First-principles data

Q: What does r2SCAN, Reuss's bound at 300 K give for Ba$_4$Zr$_3$O$_{10}$ (space group I4/mmm, No. 139)?
A: The r2SCAN-calculated K$_{Reuss}$ at 300 K is 132.4 GPa.

Task: estimate the HSE06 hybrid DFT result for Ni$_2$Pd$_3$Pt$_3$ (space group Immm, No. 71).
Answer: calculated band-gap energy 0.0 eV

Task: estimate the HSE06 hybrid DFT result for interstitial K in KBiS2 (space group R-3m).
Answer: (+1/0) CTL above the VBM 2.14 eV and (+1/0) CTL below the CBM 0.00 eV

Q: What does r2SCAN+SOC give for YSeS (space group Immm, No. 71) (remark: The undoped crystal's own electrons and holes change the coefficient by 10 μV/K or more up to 10¹⁸ per cm³ at 600 K and up to 10²⁰ at 900 K, and the second set's often at heavier doping and lower temperature too. Those values, of which some even have their sign reversed, hang on the gap, and on giving electrons and holes the same relaxation time. r2SCAN usually makes a gap too narrow. HSE06 gives these bands a gap of 1.24 eV)?
A: The undoped Seebeck coefficient at 600 K is -495 uV/K and the undoped Seebeck coefficient at 900 K is -360 uV/K.

Q: What does r2SCAN meta-GGA give for PtNi$_3$Al$_4$ (space group Cmmm, No. 65)?
A: The V/N is 12 Å³ per atom.

Task: estimate the r2SCAN meta-GGA result for IrCu2Ag (space group P-6m2).
Answer: formation energy from the elements 0.1 eV atom⁻¹

Task: estimate the PET-OMat-S (machine-learned potential) result for PtAu$_2$Zn (space group P4mm, No. 99) (remark: without LO-TO splitting).
Answer: maximum zone-center phonon frequency (no LO-TO splitting) 190 1/cm

Task: estimate the r2SCAN meta-GGA result for NiP$_4$ (space group C2/m, No. 12).
Answer: C$_{46}$ 28.7 GPa